DFT-r2SCAN predicts that orthorhombic W<sub>5</sub>Al intermetallic (Cmmm, #65) has a λ<sub>ep</sub> of 1.460 and an electronic mean free path ℓ at 300 K of 2.880 nm. DFT-r2SCAN gives cubic MgIr<sub>2</sub>In intermetallic (Fm-3m, #225) a λ<sub>ep</sub> of 0.114 and an electronic mean free path ℓ at 300 K of 36.70 nm. DFT-r2SCAN predicts that cubic IrPt<sub>3</sub> intermetallic (Pm-3m, #221) has a λ<sub>ep</sub> of 0.506 and an electronic mean free path ℓ at 300 K of 5.393 nm. DFT-r2SCAN predicts that YCu3Ga2 (Cmmm) (on the lattice of YCu3Al2) has a λ<sub>ep</sub> of 0.360 and an electronic mean free path ℓ at 300 K of 9.968 nm. DFT-r2SCAN gives cubic TaNbCo<sub>6</sub> intermetallic (Fm-3m, #225) (+1% biaxial strain parallel to (110)) a λ<sub>ep</sub> of 0.178 and an electronic mean free path ℓ at 300 K of 12.78 nm. DFT-PBEsol gives cubic Ba<sub>2</sub>SrCa intermetallic (F-43m, #216) (remark: doubtful) a λ<sub>ep</sub> of 0.345 and an electronic mean free path ℓ at 300 K of 3.956 nm.